Calculated properties

Mn2Co3Si (space group Cmmm, orthorhombic) was studied in r2SCAN, where its density equals 7.81 g/cm³, its energy above competing phases equals 58 meV/atom, its cohesive energy equals 4.55 eV/atom and its states at Fermi level equals 0.41 per eV per atom.
Within r2SCAN+rVV10, GaC (space group P6/mmm, hexagonal) is found to have a density of 5.01 g/cm³, an energy above competing phases of 252 meV/atom, a cohesive energy of 5.12 eV/atom and a states at Fermi level of 0.23 per eV per atom.
Within rev-vdW-DF2, Cs2Li2As (space group I4/mmm) is found to have a density of 2.50 g/cm³, an energy above competing phases of 127 meV/atom and a states at Fermi level of 0.42 per eV per atom.
Within r2SCAN+rVV10, amorphous indium tin zinc gallium oxide (Sn/(In+Sn+Zn+Ga) = 0.28, Zn/(In+Sn+Zn+Ga) = 0.18, Ga/(In+Sn+Zn+Ga) = 0.08) (remark: a learned potential made the glass) is found to have a density of 6.578 g/cm³, a Young's modulus of 115.703 GPa, a mean coordination of the cations of 5.428, a mean bond length of 2.091 Å and a formation energy of -1.771 eV/atom.
Within r2SCAN, rock salt YP is found to have a density of 4.34 g/cm³, an energy above competing phases of -271 meV/atom, a cohesive energy of 5.64 eV/atom and a states at Fermi level of 0.07 per eV per atom. Experimentally, it has a density of 4.32 g/cm³ (X-ray) and a cohesive energy of 5.446 eV per atom (heats of formation).
MoCoSi (space group F-43m) was studied in r2SCAN, where its density equals 7.240 g/cm³, its mean distance to the nearest neighbour equals 2.389 Å, its lattice constant a equals 5.516 Å and its shortest distance from Mo to another atom equals 2.389 Å.
Within r2SCAN, La2Hg3 (space group Cmcm, orthorhombic) is found to have a density of 10.37 g/cm³, an energy above competing phases of 30 meV/atom, a cohesive energy of 2.41 eV/atom and a states at Fermi level of 0.76 per eV per atom.
SnNbO3 (space group P2/c, monoclinic) was studied in r2SCAN+rVV10, where its density equals 5.97 g/cm³, its energy above competing phases equals 45 meV/atom, its cohesive energy equals 6.09 eV/atom and its states at Fermi level equals 0.07 per eV per atom.
Within r2SCAN, LiAg2AsO4 (space group P-42c, tetragonal) is found to have a density of 5.65 g/cm³, an energy above competing phases of 54 meV/atom and a cohesive energy of 3.81 eV/atom.
Within r2SCAN, K2BeSiS4 (space group C2) is found to have a density of 2.07 g/cm³, an energy above competing phases of 11 meV/atom and a cohesive energy of 4.02 eV/atom.
MgS2 (space group Pa-3, cubic) was studied in r2SCAN, where its density equals 2.578 g/cm³, its mean distance to the nearest neighbour equals 2.260 Å, its lattice constant a equals 6.108 Å and its mean distance from S to its nearest neighbour equals 2.092 Å.
Within r2SCAN, NaRuO2 (space group C2/m) is found to have a density of 6.02 g/cm³.
Within r2SCAN+rVV10, Sb4As2Te3 (space group P-1, triclinic) is found to have a density of 6.21 g/cm³, an energy above competing phases of 9 meV/atom, a cohesive energy of 2.82 eV/atom and a states at Fermi level of 0.04 per eV per atom.
Within r2SCAN, URh2B2C (space group I4/mmm) is found to have a density of 10.7 g/cm³.
Ni3InSn2 (space group P6/mmm, hexagonal) was studied in PBEsol, where its density equals 8.71 g/cm³, its energy above competing phases equals -6 meV/atom and its states at Fermi level equals 0.34 per eV per atom.
BaAg2SiTe2Se2 (space group Fmm2, orthorhombic) was studied in r2SCAN+rVV10, where its density equals 5.78 g/cm³.
Within r2SCAN+rVV10, Li3Tb5Te8 (space group R-3m, rhombohedral) is found to have a density of 6.69 g/cm³, an energy above competing phases of -5 meV/atom and a states at Fermi level of 0.25 per eV per atom.
CdZn3S2Te2 (space group R3m, rhombohedral) was studied in r2SCAN, where its density equals 5.147 g/cm³, its mean distance to the nearest neighbour equals 2.465 Å, its lattice constant a equals 4.131 Å, its lattice constant c equals 41.13 Å and its mean distance from the Zn site to its 4 nearest neighbours equals 2.489 Å.
Nb4Ge3 (space group I222) was studied in r2SCAN, where its density equals 8.37 g/cm³, its energy above competing phases equals 24 meV/atom, its cohesive energy equals 5.83 eV/atom and its states at Fermi level equals 0.53 per eV per atom.
amorphous hafnium silicon aluminum oxide (Hf0.85Si0.1Al0.05O1.975) was studied in r2SCAN+rVV10 (remark: a learned potential made the glass), where its density equals 8.57 g/cm³.
Within r2SCAN, Nb3Ag (space group Pm-3n, cubic) is found to have a density of 9.00 g/cm³, a cohesive energy of 5.35 eV/atom and a states at Fermi level of 1.202 per eV per atom.
Li2SiN2 (space group I-42d) was studied in r2SCAN, where its density equals 2.53 g/cm³, its energy above competing phases equals -52 meV/atom and its cohesive energy equals 4.60 eV/atom.
Within r2SCAN+rVV10, ordered In2Te3.5Se1.5 (space group Pm, monoclinic) is found to have a density of 5.78 g/cm³, an energy above competing phases of 12 meV/atom and a cohesive energy of 2.97 eV/atom.
ordered Mg0.25Zn0.75Te (space group I-42m, tetragonal) was studied in r2SCAN+rVV10, where its density equals 5.15 g/cm³, its energy above competing phases equals 13 meV/atom and its cohesive energy equals 2.74 eV/atom.
Ti4Mn3Fe (space group P4/mmm, tetragonal) was studied in r2SCAN, where its density equals 6.32 g/cm³.
Within r2SCAN+rVV10, Mn6GePo4 (space group P4/nmm, tetragonal) is found to have a density of 6.98 g/cm³, an energy above competing phases of 25 meV/atom and a cohesive energy of 3.42 eV/atom.
Within r2SCAN, Sc3BN (space group R-3m, rhombohedral) is found to have a density of 3.51 g/cm³, an energy above competing phases of 44 meV/atom, a cohesive energy of 5.72 eV/atom and a states at Fermi level of 0.68 per eV per atom.
amorphous W57B31Mo12 was studied in r2SCAN (remark: a learned potential made the glass), where its density equals 15.2 g/cm³.
Within r2SCAN+rVV10, AgAuIn2Te4 (space group P-42m, tetragonal) is found to have a density of 6.47 g/cm³ and a cohesive energy of 3.08 eV/atom.
LiNbO2 (space group P-6m2, hexagonal) was studied in r2SCAN, where its density equals 5.69 g/cm³, its energy above competing phases equals 28 meV/atom and its cohesive energy equals 6.00 eV/atom.
Within r2SCAN, Cu2SiGeAs2Te2 (space group R3m, rhombohedral) (SL with (m, n) = (2, 2)) is found to have a density of 5.483 g/cm³, a mean distance to the nearest neighbour of 2.428 Å, a lattice constant a of 4.069 Å, a lattice constant c of 80.20 Å, a mean distance from Ge to its 4 nearest neighbours of 2.563 Å and a mean distance from Si to its 4 nearest neighbours of 2.517 Å.
SrGdMnFeO6 (space group P2_1, monoclinic) was studied in r2SCAN+U, where its density equals 6.61 g/cm³ and its energy above competing phases equals -3 meV/atom.